Ti<sub>3</sub>Ta<sub>2</sub>C<sub>4</sub> (space group C2/m, No. 12)
functional: PBEsol
unit cell volume: 203.8 Å³
number of atoms in the cell: 18
volume per atom: 11.32 Å³

Ag<sub>2</sub>HgBr<sub>2</sub>I<sub>2</sub> (space group P1, No. 1)
functional: HSE06
unit cell volume (7 atoms): 256.9 Å³

HgSiAsH (space group P3m1, No. 156)
functional: r2SCAN+rVV10
unit cell volume (Z = 1): 89.68 Å³

Sc2Y3In3O12 (space group R3)
functional: MACE-MPA-0 (machine-learned potential)
unit cell volume (hexagonal axes): 811.5 Å³
number of formula units Z: 3

TiPdZnIn (space group F-43m, No. 216)
functional: r2SCAN+D3(BJ)-ATM+SOC
unit cell volume (Z = 4): 259.1 Å³
volume per atom: 16.20 Å³

AuHgPb<sub>8</sub> (space group C222, No. 21)
functional: PBE
unit cell volume (Z = 2): 623.2 Å³

tin diselenide (space group P6<sub>3</sub>/mmc, No. 194)
functional: optB88-vdW
unit cell volume (Z = 2): 159.6 Å³
volume per atom: 26.59 Å³

Tl<sub>2</sub>Te<sub>5</sub> (space group I4/m, No. 87)
functional: r2SCAN
unit cell volume: 510.5 Å³
number of formula units Z: 2

KRbLaYTe4 (space group P2/m)
functional: r2SCAN+rVV10
unit cell volume: 302.8 Å³
number of atoms in the cell: 8

Rb<sub>2</sub>AgCoCl<sub>6</sub> (space group P4/mmm, No. 123)
functional: r2SCAN+U+rVV10
unit cell volume (10 atoms): 247.3 Å³

Y<sub>3</sub>Sc<sub>2</sub>In<sub>2</sub>N<sub>7</sub> (space group I4/mmm, No. 139)
functional: PBEsol
unit cell volume: 364.5 Å³
number of formula units Z: 2

Ba<sub>2</sub>MnTeO<sub>6</sub> (space group Fm-3m, No. 225)
functional: SevenNet-l3i5 (machine-learned potential)
remark: not the ground state
unit cell volume: 580.9 Å³
number of formula units Z: 4

GeAs (space group I4mm)
functional: WC
unit cell volume (4 atoms): 80.54 Å³
volume per atom: 20.13 Å³

Tl2O3 (space group Ia-3)
functional: r2SCAN+D3
unit cell volume (80 atoms): 1182 Å³

Cu<sub>6</sub>MgOF<sub>11</sub> (space group P1, No. 1)
functional: r2SCAN+U
unit cell volume (Z = 1): 218.5 Å³

NbNi<sub>4</sub>IrCuTe<sub>2</sub> (space group C2/m, No. 12)
functional: r2SCAN
unit cell volume (Z = 4): 559.1 Å³

Y<sub>2</sub>Ni<sub>3</sub>ZnSn<sub>4</sub> (space group P-4m2, No. 115)
functional: r2SCAN
unit cell volume (Z = 1): 195.8 Å³

silicon carbide (space group P3m1, No. 156)
functional: PET-MAD-S 1.6 (machine-learned potential)
unit cell volume (10 atoms): 103.5 Å³

In4NSb3 (space group I222)
functional: PBEsol
unit cell volume: 377.3 Å³
number of atoms in the cell: 16

KAgI2 (space group P-3m1)
functional: r2SCAN
unit cell volume: 142.0 Å³
number of atoms in the cell: 4

SrCu<sub>7</sub>F<sub>12</sub> (space group Immm, No. 71)
functional: r2SCAN+U
unit cell volume (Z = 2): 480.4 Å³

LiMn4AsTe3 (space group Pmmn)
functional: r2SCAN+rVV10
unit cell volume: 461.2 Å³
number of atoms in the cell: 18

RhPt<sub>2</sub>Ni (space group P3m1, No. 156)
functional: PET-OMat-S (machine-learned potential)
unit cell volume (4 atoms): 57.21 Å³

N<sub>2</sub>Te<sub>3</sub>O<sub>2</sub> (space group C2/c, No. 15)
functional: HSE06+D3(BJ)
unit cell volume (Z = 4): 469.0 Å³

Ag2CuSn (space group Pmmn)
functional: r2SCAN
unit cell volume (8 atoms): 138.5 Å³
volume per atom: 17.31 Å³

Hf<sub>3</sub>V<sub>2</sub>W<sub>4</sub> (space group Immm, No. 71)
functional: r2SCAN
unit cell volume (18 atoms): 308.1 Å³

HfTaSi (space group Pnma, No. 62)
functional: PBEsol
unit cell volume (12 atoms): 206.5 Å³

ThPtSi (space group I41md)
functional: r2SCAN
unit cell volume (Z = 4): 256.2 Å³

AgZnAsO<sub>4</sub> (space group I-4, No. 82)
functional: LDA
remark: doubtful: it relaxed to a cell whose proportions differ from the given one's by over 8%
unit cell volume (14 atoms): 185.7 Å³

Cu<sub>2</sub>GaAlSe<sub>4</sub> (space group I-4, No. 82)
functional: PBE
unit cell volume: 358.4 Å³
number of formula units Z: 2
volume per atom: 22.40 Å³

cubic perovskite cesium cadmium fluoride
functional: PW91
unit cell volume: 93.47 Å³
number of formula units Z: 1

CoPt2Al5 (space group I4/mmm)
functional: MACE-MPA-0 (machine-learned potential)
unit cell volume (Z = 2): 229.3 Å³